DFT results

Ag2CdSiTe3Se in Cm, no. 8
functional: DD-RSH-CAM with spin-orbit coupling
calculated DD-RSH-CAM minimum direct gap minus fundamental gap: 0.00 eV

ordered Mg0.25Hg0.75S in P-43m, no. 215
functional: DD-RSH-CAM with spin-orbit coupling
calculated DD-RSH-CAM minimum direct gap minus fundamental gap: 0.00 eV